First-principles data

GaN/amorphous Ta0.6Ba0.4O1.9 interface / r2SCAN with hybrid band edges (remark: a learned potential made the glass) / hole barrier 1.325 eV
ZrCu (space group Pnma) / r2SCAN meta-GGA / unscreened plasma energy of free electrons 2.58 eV / least unscreened plasma energy over polarisations 2.25 eV / lowest plasmon 15.12 eV / plasmonic quality −ε1/ε2 at 633 nm 0.16 / sunlight absorbed by an opaque piece 42 % / daylight through a 10 nm film 26 %
CsTaN2 (space group Fd-3m), lattice parameters set to CsVN2 values / N12-SX / calculated smallest direct gap 4.084 eV
Cu2MoO4(SeO3) (space group P21/c) / r2SCAN+rVV10 and HSE06 / strongest infrared line 630 cm-1 / strongest infrared line's intensity 1814 km/mol / total infrared intensity 7286 km/mol / highest polar longitudinal frequency 961 cm-1
AgCuGa2Se4 (space group I-4), self-trapped electron polaron / r2SCAN meta-GGA (remark: no self-trapped carrier was found) / trapping energy 0.00 eV
LaAl2Si2 (space group P-3m1), +3% biaxial strain in the (0001) plane / PET-MAD-S 1.6 (machine-learned potential) / energy relative to the unstrained cell 14.23 meV/atom / mean in-plane stress, positive in tension 3.281 GPa
Y3Rh4Ga2 (space group C2/m) / r2SCAN meta-GGA / width of hyperbolic range 0.00 eV / mean interband ε2 from 800 to 2500 nm 32
NbGaN2 (space group P3m1) / rVV10 / volume 13.0 Å³/atom